Simulation summary

tetragonal strontium rhodium oxide SrRhO3 (I4/mcm, tetragonal) by DFT (r2SCAN) → average Sr Bader charge 1.63 e, average Rh Bader charge 1.62 e, average O Bader charge -1.08 e
CaLaPd4Si4 (P4/mmm) by DFT (r2SCAN) → average Ca Bader charge 1.43 e, average La Bader charge 1.58 e, average Pd Bader charge -0.78 e, average Si Bader charge 0.03 e
tetragonal Ti-Ni-Rh compound Ti4NiRh3 (P4/mmm, tetragonal) by DFT (r2SCAN) → average Ti Bader charge 1.41 e, average Ni Bader charge -1.30 e, average Rh Bader charge -1.45 e
orthorhombic Sc-Cu-In compound Sc6Cu2In (Immm, orthorhombic) by DFT (r2SCAN) → average Sc Bader charge 1.12 e, average Cu Bader charge -2.14 e, average In Bader charge -2.44 e
tetragonal Mg-Pd-In compound MgPd2In (P4/mmm, tetragonal) by DFT (r2SCAN) → average Mg Bader charge 1.59 e, average Pd Bader charge -1.08 e, average In Bader charge 0.56 e
monoclinic TlNbOBr4 (C2, monoclinic) by r2SCAN+rVV10 → average Tl Bader charge 0.71 e, average Nb Bader charge 2.42 e, average O Bader charge -1.06 e, average Br Bader charge -0.52 e
YSnSe (I4/mmm) by r2SCAN+rVV10 → average Y Bader charge 1.84 e, average Sn Bader charge -0.49 e, average Se Bader charge -1.36 e
WCr2Rh9 (R3m) by DFT (r2SCAN) → average W Bader charge 1.10 e, average Cr Bader charge 1.02 e, average Rh Bader charge -0.35 e
tetragonal Fe-Ru-Ir compound FeRuIr2 (P4/mmm, tetragonal) by DFT (r2SCAN) → average Fe Bader charge 0.70 e, average Ru Bader charge 0.29 e, average Ir Bader charge -0.50 e
La7AsP5 (Cmcm) by r2SCAN+rVV10 → average La Bader charge 1.54 e, average As Bader charge -1.81 e, average P Bader charge -1.79 e
Rh2Pd13 (P-1) by DFT (r2SCAN) → average Rh Bader charge 0.15 e, average Pd Bader charge -0.02 e
HfFePdAl (F-43m) by DFT (r2SCAN) → average Hf Bader charge 1.54 e, average Fe Bader charge -0.87 e, average Pd Bader charge -1.84 e, average Al Bader charge 1.16 e
monoclinic Mg-Pd-Pt compound Mg2Pd4Pt3 (C2/m, monoclinic) by DFT (r2SCAN) → average Mg Bader charge 1.63 e, average Pd Bader charge -0.35 e, average Pt Bader charge -0.63 e
CsCl-type strontium monoxide by DFT (r2SCAN) → average Sr Bader charge 1.53 e, average O Bader charge -1.53 e
orthorhombic Hf-Ta-Ru compound HfTa2Ru3 (Cmmm, orthorhombic) by DFT (r2SCAN) → average Hf Bader charge 1.58 e, average Ta Bader charge 1.17 e, average Ru Bader charge -1.31 e
CuAg2Zn9 (P-1) by DFT (r2SCAN) → average Cu Bader charge -0.18 e, average Ag Bader charge -0.29 e, average Zn Bader charge 0.08 e
Ag8Au3 (C2/m) by DFT (r2SCAN) → average Ag Bader charge 0.13 e, average Au Bader charge -0.34 e
orthorhombic yttrium iridium silicide Y4Ir13Si9 (Pmmn, orthorhombic) by DFT (r2SCAN) → average Y Bader charge 1.83 e, average Ir Bader charge -1.37 e, average Si Bader charge 1.16 e
MgInVCl6 (C2) by r2SCAN+U+rVV10 → average Mg Bader charge 1.74 e, average In Bader charge 0.88 e, average V Bader charge 1.77 e, average Cl Bader charge -0.73 e
cubic Li-Tl-Bi compound Li2TlBi (Fm-3m, cubic) by DFT (r2SCAN) → average Li Bader charge 0.88 e, average Tl Bader charge -0.31 e, average Bi Bader charge -1.44 e
monoclinic silver tin antimonide AgSn2Sb3 (Cc, monoclinic) by r2SCAN+rVV10 → average Ag Bader charge -0.13 e, average Sn Bader charge 0.35 e, average Sb Bader charge -0.19 e
Mg3MnTa3N8 (R-3m) by DFT (r2SCAN) → average Mg Bader charge 1.73 e, average Mn Bader charge 1.60 e, average Ta Bader charge 2.51 e, average N Bader charge -1.79 e
tetragonal Zr-Fe-Pt compound Zr4FePt (I422, tetragonal) by DFT (r2SCAN) → average Zr Bader charge 0.86 e, average Fe Bader charge -1.07 e, average Pt Bader charge -2.36 e
monoclinic C17H10Br2F2N6 (P2_1/m, monoclinic) by r2SCAN+rVV10 → average C Bader charge 0.21 e, average H Bader charge 0.10 e, average N Bader charge -0.51 e, average Br Bader charge -0.09 e, average F Bader charge -0.67 e